r²SCAN gives Al2NbRu4Ti (P4/mmm, tetragonal) a cell volume of 113.7 Å³ and a number of atoms in the cell of 8.
r²SCAN gives EuLuN2 (P4/mmm, tetragonal) a unit cell volume of 58.32 Å³ and a number of formula units Z of 1.
DFT-LDA gives LaSe2Y (P4/mmm, tetragonal) a volume of the conventional unit cell of 99.14 Å³, a number of atoms in the cell of 4 and a volume per atom of 24.79 Å³.
r²SCAN predicts that As2K3O14V3 (P31m, trigonal) has a unit cell volume of 329.3 Å³ and a number of atoms in the cell of 22.